With r²SCAN, we obtain for SmCo3P2 (Pmmn) a net magnetisation without the 4f contribution of 1.25 μB per formula unit, a non-4f contribution to the magnetisation of 0.18 T and a degree of spin polarisation at the Fermi energy in per cent (4f moments omitted) of 34.
Calculations on Tb2ZnMnO6 (P21/c) with r²SCAN+U yield a net magnetisation without the 4f contribution of 3 μB per formula unit and a non-4f contribution to the magnetisation of 0.32 T.